First-principles data

YPd2Ga3 (#191), wavelength: 633, thickness: 10 / r²SCAN, from the optical spectrum / intraband plasma frequency: 5.70 eV
FeNiB (#46) / DFT-PBEsol / atomic volume: 9 Å3/atom